First-principles data

NiIr3Si2 in P-4m2 / r²SCAN / bulk modulus 249 GPa
RbLiBeBr₄ in P2₁/m, No. 11 / r²SCAN+rVV10 / electron effective mass 0.35 electron masses
I4/mmm WSi2(101) on F-43m TaRuSb(110) / r²SCAN+rVV10 with HSE06 band edges (remark: this method failed a lab check: a barrier's change between two metals on one substrate) / electron barrier 0.46 eV / hole barrier 0.79 eV
Co2As in P-62m / r²SCAN / interband ε2 (0.5 eV) 44 / interband ε2 (0.75 eV) 37 / interband ε2 (1 eV) 37 / interband ε2 (1.25 eV) 32 / interband ε2 (1.5 eV) 29 / interband ε2 (2 eV) 24
Rb₃Hg₂Cl₂F₅ in I4/mmm, No. 139 / r²SCAN / hole mass (in the ab plane) 1.8 m_e
Y6Ge2Te3S in C2/m / r²SCAN+rVV10 / formation energy -1.62 eV per atom
CaCdSnCl₆ in P3̄1c, No. 163 / r²SCAN+rVV10 / band centre from the valence band top (filled shells, Cl 3p) -2.41 eV
La₃YSb₃ in C2, No. 5 / r²SCAN+rVV10 / plasma frequency 1.89 eV / rms Fermi velocity 1.96 ×10⁵ m/s / resistivity times mean free path 28.6 ×10⁻¹⁶ Ω m² / lowest plasma frequency 1.83 eV / highest plasma frequency 1.96 eV / resistivity times mean free path along best axis 27.4 ×10⁻¹⁶ Ω m²
Mn₄STe₃ in R3m, No. 160, on the lattice of Zn4STe3 / GGA-PBEsol / magnetic moment 2.26 μB per atom
Zn₂SeTe in P4̄m2, No. 115 / PBEsol+D3(BJ) / calculated smallest direct gap 1.025 eV; vs lab value: ZnSe0.5Te0.5 (alloy, F-43m): band gap 2.3 eV
trivanadium pentoxide (V₃O₅) in Cmcm, No. 63, (1 0 0)-oriented surface / r²SCAN+rVV10 / work function 3.99 eV
TlSb2O6 in P42/mnm / r²SCAN / magnetic moment 0.00 μB per atom